Calculated properties

Mn2HgPb (P4/mmm)
functional: PET-OMat-S (machine-learned potential)
remark: not the ground state
unit-cell volume (Z = 1): 81.69 Å³

orthorhombic BaPbTi$_2$O$_6$ (Amm2)
functional: PET-MAD-S 1.6 (machine-learned potential)
unit-cell volume (Z = 2): 255.9 Å³

orthorhombic Sb$_2$Se$_3$ (Pnma)
functional: PET-MAD-S 1.6+D3(BJ) (machine-learned potential)
unit-cell volume (Z = 4): 557.3 Å³

TaWGeSi3 (Amm2)
functional: PET-OMat-S (machine-learned potential)
unit-cell volume (Z = 2): 175.4 Å³

In4O4I3Br (Cm)
functional: rVV10
unit-cell volume (24 atoms): 572.4 Å³

monoclinic GeO$_2$ (C2/m)
functional: DFT-PBE
unit-cell volume (Z = 8): 271.2 Å³
volume per atom: 11.30 Å³

trigonal HfTiPtSe$_6$ (P3m1)
functional: PBE+D3(BJ)
unit-cell volume (Z = 1): 196.8 Å³

cubic Zr$_3$TiO$_8$ (P$\bar{4}$3m)
functional: DFT-PBEsol
unit-cell volume: 129.3 Å³
number of formula units Z: 1
volume per atom: 10.77 Å³

orthorhombic ZnLuNO (Pmma)
functional: rev-vdW-DF2
unit-cell volume: 108.4 Å³
number of formula units Z: 2

tetragonal Rb$_2$NiBr$_2$Cl$_4$ (I4/mmm)
functional: r²SCAN+U+rVV10
unit-cell volume (Z = 2): 476.1 Å³

Ru11Rh (Amm2)
functional: GFN1-xTB (tight binding)
unit-cell volume: 338.0 Å³
number of formula units Z: 2

W18O49 (P2/m)
functional: PBE+U
unit-cell volume (Z = 1): 924.6 Å³